DFT results

[r2SCAN meta-GGA] Ta4ZnGe [P4/mcc]: elastic tensor component C11 = 346 GPa, elastic tensor component C12 = 149 GPa, elastic tensor component C13 = 132 GPa, elastic tensor component C33 = 354 GPa, elastic tensor component C44 = 149 GPa, elastic tensor component C66 = 126 GPa
[DFT-LDA] AgCu2Sn2 [P-6m2]: lowest zone-center optical phonon frequency (negative if imaginary) = -45.83 cm⁻¹
[r2SCAN and r2SCAN+rVV10] BaCaGeSe4 [P2_1/m] (remark: has imaginary modes): high-frequency relative permittivity = 5.61, RI = 2.37, birefringence δ = 0.060, normal-incidence reflectance below the band gap = 0.165, clamped-ion polarisability = 28.7 Å³ per formula unit, highest polar LO phonon frequency = 327 cm⁻¹
[r2SCAN meta-GGA] CaMgAg4 [C2/m]: resistivity × MFP, worst axis = 15.2 ×10⁻¹⁶ Ω m²
[r2SCAN meta-GGA] CsCl-type zirconium cobalt: N(EF) = 0.52 per eV per atom
[r2SCAN with spin–orbit coupling] Cs3Fe2Cl9 [P-3m1]: magnetic anisotropy energy density = 0.041 MJ/m³, magnetic anisotropy ΔE = 0.049 meV per magnetic atom
[r2SCAN meta-GGA] Cu2PdSe4 [Imma]: imaginary dielectric function ε2 (interband only) at 0.5 eV = 57, imaginary dielectric function ε2 (interband only) at 0.75 eV = 40, imaginary dielectric function ε2 (interband only) at 1 eV = 26, imaginary dielectric function ε2 (interband only) at 1.25 eV = 26, imaginary dielectric function ε2 (interband only) at 1.5 eV = 23, imaginary dielectric function ε2 (interband only) at 2 eV = 16
[r2SCAN+U] KSr2LaFe2Os2O12 [P4/mmm]: computed minimum direct band gap = 0.60 eV, computed band gap including spin-orbit coupling = 0.60 eV